Simulation summary

Compound  Method  Remark  Result
Rb2S3(010) with a TiN(100) overlayer  r2SCAN+rVV10 with HSE06 band edges  this method failed a lab check: a barrier's change between two metals on one substrate  electron barrier 0.335 eV; hole barrier 2.06 eV
berthierite (FeSb2S4)  RPBE  -  spin moment of Fe 3.16 μB